[DFT (r2SCAN)] NaAsTeO5 (space group #2): unit-cell volume = 231.2 Å³, number of formula units Z = 2
[DFT (LDA)] Ta2W3Al2 (space group #166): unit-cell volume (hexagonal axes) = 330.1 Å³, number of formula units Z = 3
[vdW-DF3-opt1] MoNi (space group #51): unit-cell volume (4 atoms) = 50.93 Å³
[SevenNet-l3i5 (machine-learned potential)] Nb2TiMo4 (space group #160): unit-cell volume (hexagonal axes) = 347.4 Å³, number of atoms in the cell = 21, volume per atom = 16.54 Å³